DFT results

| formula | symmetry | method | ε_2^inter(3 eV) | ε_2^inter(5 eV) |
|---|---|---|---|---|
| Ac4SiS3 | I4/mmm | r2SCAN+rVV10 | 4.1 | 5.2 |